DFT results

Y2RhPd3Ga4 (P-4m2)
functional: r²SCAN
electron occupation of the 4s subshell per gallium atom: 1.1
centre of gravity of the occupied Ga 4s states with respect to the Fermi energy: -6.87 eV
electron occupation of the 4p subshell per gallium atom: 2.2
centre of gravity of the occupied Ga 4p states with respect to the Fermi energy: -3.03 eV

NaTl3Se4 (P4/mcc)
functional: r²SCAN
mass density: 7.09 g/cc
E_hull (compound itself excluded from the hull): 13 meV/atom
cohesion energy: 2.70 eV per atom

Hf2 Pt3 Rh3 (Pmmm)
functional: r²SCAN
remark: metallic, and in good metals electrons carry most of the heat
bulk/shear modulus ratio: 1.91
longitudinal wave speed cL: 5.01 km/s
S-wave velocity VS: 2.78 km/s
average elastic wave velocity vm: 3.10 km/s
ΘD: 371 K
minimal lattice thermal conductivity (k_min): 0.95 W/(m·K)

Ga1 O3 Y1 (R-3c)
functional: r²SCAN
average volume per atom: 11.0 Å³/atom

Cu2 Pt1 Sc6 (Immm)
functional: r²SCAN
spontaneous magnetization: 0.042 T
spin polarization ratio at the Fermi level: 14 %

K2ZrGe2O6 (C2/m)
functional: r²SCAN
average Bader volume of K: 18.6 Å3
average Bader volume of Zr: 10.1 Å3
average Bader volume of Ge: 11.3 Å3
average Bader volume of O: 16.1 Å3

Bi1 Rh3 Sn2 (P6mm)
functional: r²SCAN
heat of formation: -0.34 eV per atom

Pt2CuSn4 (R-3m)
functional: r²SCAN
elastic stiffness constant C11: 143 GPa
elastic stiffness constant C12: 88.5 GPa
elastic stiffness constant C13: 74.0 GPa
elastic stiffness constant C33: 187 GPa
elastic stiffness constant C44: 34.9 GPa
elastic stiffness constant C14: -1.2 GPa

F5 Li1 Na1 Pd1 (C2/c)
functional: r²SCAN
average volume per atom: 13.3 Å³/atom

B1 Ca2 Pt6 Si1 (R-3m)
functional: r²SCAN
orbital-resolved DOS at EF for Ca 3d (eV⁻¹ per Ca atom): 0.13
orbital-resolved DOS at EF for Pt 5d (eV⁻¹ per Pt atom): 0.14
orbital-resolved DOS at EF for Si 3p (eV⁻¹ per Si atom): 0.18
orbital-resolved DOS at EF for B 2p (eV⁻¹ per B atom): 0.21

I2 Mg1 O6 (P2_1)
functional: HSE
optical permittivity ε_opt: 3.29
index of refraction (n): 1.81
Δn: 0.113
reflectance R (hν < Eg): 0.084
clamped-ion polarisability: 13.9 Å³ per formula unit

Gd1 Na1 O4 Ti1 (P4/nmm)
functional: r²SCAN
average Bader volume of Na: 9.0 Å3
average Bader volume of Gd: 14.2 Å3
average Bader volume of Ti: 7.0 Å3
average Bader volume of O: 14.4 Å3

B2 Ca1 Co3 (P6/mmm)
functional: SevenNet-l3i5 (machine-learned potential)
Hill-averaged shear modulus GH: 78.83 GPa
Young's modulus (Voigt–Reuss–Hill average): 207.3 GPa
second-order elastic constant C11: 287.4 GPa
second-order elastic constant C12: 120.8 GPa
second-order elastic constant C13: 152.9 GPa
second-order elastic constant C33: 249.2 GPa

gamma-P3N5 (Imm2)
functional: r²SCAN
calculated energy gap of the non-polar reference: 2.42 eV

TiPt2Al4 (R-3m)
functional: GGA-PBEsol
heat of formation: -0.86 eV per atom

B1 Bi1 Ca1 O4 (C2/m)
functional: GGA-PBEsol
lowest zone-center optical phonon frequency (negative if imaginary): 32.93 cm-1
⟨ε∞⟩: 4.356
directionally averaged long-wavelength refractive index: 2.087

Ba2MgS3 (Pnma)
functional: r2SCAN+rVV10
elastic stiffness constant C44: 23.2 GPa
elastic stiffness constant C55: 29.6 GPa
elastic stiffness constant C66: 26.7 GPa

Am1 Mo1 O8 P2 (C2/m)
functional: r2SCAN+U
remark: One compound that might be among its lowest competing phases, AmMo5O8 (structure by analogy, space group P2_1/c, with 56 atoms in its primitive cell), went uncalculated, so the energy above the hull may be too low
E_above_hull: 30 meV/atom

O5 Sc2 Ti1 (Cmc2_1), electrons in the conduction band
functional: HSE06+SOC
max. power factor/τ (T = 300 K): 16 ×10¹⁰ W/(m K² s)
max. power factor/τ (T = 600 K): 28 ×10¹⁰ W/(m K² s)
max. power factor/τ (T = 900 K): 32 ×10¹⁰ W/(m K² s)

Al1 Mn2 Pt3 (Cmmm)
functional: r²SCAN
electronic density of states N(EF) with SO coupling: 0.21 per eV per atom
SOC-corrected cohesive energy: 5.09 eV per atom

Ba3 O13 V4 (C2/c)
functional: r²SCAN
density-of-states mass of conduction electrons: 15 mₑ
electron effective density of states (Nc) at 300 K: 1.5e+21 per cm³
energy difference between the first and second conduction bands: 0.00 eV
mh*: 7.4 mₑ
valence-band density-of-states effective mass: 13 mₑ
effective DOS Nv (T = 300 K): 1.1e+21 per cm³

Y5 Zn4 Zr1 (P4/mmm)
functional: r²SCAN
heat of formation: -0.27 eV per atom

Mg1 Rh3 Zn4 (P4/mmm)
functional: r²SCAN
avg. Bader charge (Mg): 1.60 e
avg. Bader charge (Rh): -0.74 e
avg. Bader charge (Zn): 0.16 e

Lu1 O19 Ta7 (P-6c2)
functional: r²SCAN
√⟨u²⟩ per Cartesian component for Lu at 298 K: 0.095 Å
√⟨u²⟩ per Cartesian component for Ta at 298 K: 0.062 Å
√⟨u²⟩ per Cartesian component for O at 298 K: 0.084 Å

Mo3 Ta4 (P6/mmm)
functional: AM05
lowest zone-center optical phonon frequency (negative if imaginary): 95.76 cm-1

Ba1 Ga1 Rh1 Zn1 (R3m)
functional: r²SCAN
plasma energy: 4.41 eV
square root of the mean-square Fermi velocity: 5.67 ×10⁵ m/s
product of resistivity and mean free path: 16.4 ×10⁻¹⁶ Ω m²
minimum unscreened plasma frequency: 2.43 eV
maximum plasma frequency: 5.12 eV
resistivity × MFP along the best axis: 13.1 ×10⁻¹⁶ Ω m²

ordered ScTe0.75Se0.25 (Cmmm)
functional: r²SCAN
elastic stiffness constant C11: 117 GPa
elastic stiffness constant C12: 26.6 GPa
elastic stiffness constant C13: 71.5 GPa
elastic stiffness constant C22: 153 GPa
elastic stiffness constant C23: 31.6 GPa
elastic stiffness constant C33: 109 GPa

Pd13 Rh2 (P-1)
functional: r²SCAN
μ_Rh: 1.42 μ_B

Nb1 S8 W3 (R-3m)
functional: BEEF-vdW
bulk modulus B0: 30 GPa

Se1 Y8 (P-62m)
functional: r²SCAN
elastic stiffness constant C11: 69.4 GPa
elastic stiffness constant C12: 31.4 GPa
elastic stiffness constant C13: 29.6 GPa
elastic stiffness constant C33: 83.9 GPa
elastic stiffness constant C44: 35.1 GPa

Bi1 Mg2 Pd9 (P4/mmm)
functional: r²SCAN
unscreened free-carrier plasma energy ħω_p: 3.93 eV
minimum Drude plasma frequency over polarization directions: 3.82 eV
plasmonic quality factor −ε1/ε2 at 633 nm: 0.28
fraction of incident sunlight absorbed by an opaque specimen: 35 %
visible light transmittance of a 10 nm film: 19 %
energy width ΔE of the hyperbolic window: 0.00 eV

Ti2CuSi2 (C2/m), (311) surface
functional: r²SCAN
work function Φ: 4.19 eV